Computed values

At the r2SCAN+rVV10 level, tetragonal SnInAg$_2$Te$_4$ [I$\bar{4}$2m] shows an unscreened Drude plasma energy of 2.04 eV, a smallest principal Drude plasma energy ħω_p of 1.10 eV, an energy of the lowest plasmon mode of 0.65 eV, an onset of interband transitions of 0.82 eV, a width of the transparent window on the high-energy side of the plasmon of 0.17 eV and an α$_s$ (opaque sample) of 71 %.